1. tetragonal VRh2Pt intermetallic (#123): r2SCAN meta-GGA mean Bader charge (V) 1.34 e, mean Bader charge (Rh) -0.29 e, mean Bader charge (Pt) -0.75 e
2. Cs2Bi2Al2O7 (P-3m1): r2SCAN meta-GGA mean Bader charge (Cs) 0.87 e, mean Bader charge (Bi) 1.73 e, mean Bader charge (Al) 2.56 e, mean Bader charge (O) -1.48 e
3. Na8GeP4 (Fd-3m): r2SCAN meta-GGA mean Bader charge (Na) 0.80 e, mean Bader charge (Ge) 0.52 e, mean Bader charge (P) -1.74 e
4. La2Co (C2/m): r2SCAN meta-GGA mean Bader charge (La) 0.66 e, mean Bader charge (Co) -1.32 e
5. monoclinic C10H8Cl2I2N2Pt (#15): r²SCAN+rVV10 mean Bader charge (N) -1.26 e, mean Bader charge (H) 0.11 e, mean Bader charge (Pt) 0.72 e, mean Bader charge (C) 0.16 e, mean Bader charge (I) 0.19 e, mean Bader charge (Cl) -0.53 e
6. tetragonal SrMg2PtGe (strontium magnesium platinum germanide) (#107): r2SCAN meta-GGA mean Bader charge (Sr) 1.40 e, mean Bader charge (Mg) 1.49 e, mean Bader charge (Pt) -2.47 e, mean Bader charge (Ge) -1.93 e
7. triclinic zinc molybdenum oxide (#2): r2SCAN meta-GGA mean Bader charge (Zn) 1.46 e, mean Bader charge (Mo) 2.75 e, mean Bader charge (O) -1.05 e
8. Hf4AuInN2 (P-6m2): r2SCAN meta-GGA mean Bader charge (Hf) 1.63 e, mean Bader charge (Au) -1.54 e, mean Bader charge (In) -0.92 e, mean Bader charge (N) -2.02 e
9. GeIrSe4 (C2/m): r²SCAN+rVV10 mean Bader charge (Ge) 0.94 e, mean Bader charge (Ir) 0.29 e, mean Bader charge (Se) -0.31 e
10. BaMgZn2 (Pnma): r2SCAN meta-GGA mean Bader charge (Ba) 1.14 e, mean Bader charge (Mg) 1.19 e, mean Bader charge (Zn) -1.17 e
11. C13H19ClO3 (P-1): r²SCAN+rVV10 mean Bader charge (C) 0.20 e, mean Bader charge (H) 0.07 e, mean Bader charge (O) -1.19 e, mean Bader charge (Cl) -0.33 e
12. monoclinic Rb2NaUCl6 (rubidium sodium uranium chloride) (#14): r²SCAN+U mean Bader charge (Rb) 0.88 e, mean Bader charge (Na) 0.89 e, mean Bader charge (U) 2.12 e, mean Bader charge (Cl) -0.80 e
13. triclinic C10H8N2O6V2Zn (#2): r²SCAN+rVV10 mean Bader charge (N) -1.35 e, mean Bader charge (H) 0.11 e, mean Bader charge (Zn) 1.38 e, mean Bader charge (V) 2.26 e, mean Bader charge (C) 0.20 e, mean Bader charge (O) -1.02 e
14. cubic CaLa3P4 (calcium lanthanum phosphide) (#221): r²SCAN+rVV10 mean Bader charge (Ca) 1.45 e, mean Bader charge (La) 1.70 e, mean Bader charge (P) -1.64 e
15. NbFeSi (P21/m): r2SCAN meta-GGA mean Bader charge (Nb) 1.06 e, mean Bader charge (Fe) -0.12 e, mean Bader charge (Si) -0.93 e
16. ZrFeAl4 (Pmma): r2SCAN meta-GGA mean Bader charge (Zr) 1.28 e, mean Bader charge (Fe) -4.47 e, mean Bader charge (Al) 0.80 e
17. KMn5Cl12 (P21/m): r²SCAN+U+rVV10 mean Bader charge (K) 0.84 e, mean Bader charge (Mn) 1.48 e, mean Bader charge (Cl) -0.69 e
18. Cs3AlS3 (P21/c): r²SCAN+rVV10 mean Bader charge (Cs) 0.79 e, mean Bader charge (Al) 2.32 e, mean Bader charge (S) -1.57 e
19. C10H8O8Zn (C2/c): r²SCAN+rVV10 mean Bader charge (Zn) 1.39 e, mean Bader charge (H) 0.39 e, mean Bader charge (C) 0.53 e, mean Bader charge (O) -1.23 e
20. cubic PtInBi intermetallic (#216): r2SCAN meta-GGA mean Bader charge (Pt) -1.12 e, mean Bader charge (In) 0.68 e, mean Bader charge (Bi) 0.44 e
21. orthorhombic Y2Zn5Ga intermetallic (#63): r2SCAN meta-GGA mean Bader charge (Y) 1.66 e, mean Bader charge (Zn) -0.46 e, mean Bader charge (Ga) -1.04 e
22. Zr5Ni2Ir (I4/mcm): r2SCAN meta-GGA mean Bader charge (Zr) 1.24 e, mean Bader charge (Ni) -1.61 e, mean Bader charge (Ir) -2.99 e
23. monoclinic ScZrC (scandium zirconium carbide) (#14): r2SCAN meta-GGA mean Bader charge (Sc) 1.48 e, mean Bader charge (Zr) 0.82 e, mean Bader charge (C) -2.31 e
24. triclinic MnC4H4O4·4H2O (#2): r²SCAN+U+rVV10 mean Bader charge (Mn) 1.64 e, mean Bader charge (H) 0.45 e, mean Bader charge (C) 0.84 e, mean Bader charge (O) -1.29 e
25. monoclinic Ge2AsTe6 (#15): r²SCAN+rVV10 mean Bader charge (Ge) 0.39 e, mean Bader charge (As) 0.13 e, mean Bader charge (Te) -0.15 e
26. Co3B (Cmcm): r2SCAN meta-GGA mean Bader charge (Co) 0.13 e, mean Bader charge (B) -0.39 e
27. monoclinic Cs3LaY2S6 (cesium lanthanum yttrium sulfide) (#12): r²SCAN+rVV10 mean Bader charge (Cs) 0.79 e, mean Bader charge (La) 1.92 e, mean Bader charge (Y) 2.04 e, mean Bader charge (S) -1.39 e
28. monoclinic CsRb5H6 (cesium rubidium hydride) (#12): r²SCAN+rVV10 mean Bader charge (Cs) 0.75 e, mean Bader charge (Rb) 0.77 e, mean Bader charge (H) -0.77 e
29. rhombohedral Rh4B3 (rhodium boride) (#166): r2SCAN meta-GGA mean Bader charge (Rh) -0.12 e, mean Bader charge (B) 0.16 e
30. tetragonal Ta2RuB2 (tantalum ruthenium boride) (#127): r2SCAN meta-GGA mean Bader charge (Ta) 1.48 e, mean Bader charge (Ru) -0.72 e, mean Bader charge (B) -1.13 e
31. rhombohedral Sc4OsCu2Ga intermetallic (#166): r2SCAN meta-GGA mean Bader charge (Sc) 1.50 e, mean Bader charge (Os) -2.36 e, mean Bader charge (Cu) -1.06 e, mean Bader charge (Ga) -1.52 e
32. orthorhombic RbErBeSe3 (rubidium erbium beryllium selenide) (#63): r²SCAN+rVV10 mean Bader charge (Rb) 0.82 e, mean Bader charge (Er) 1.89 e, mean Bader charge (Be) 1.62 e, mean Bader charge (Se) -1.45 e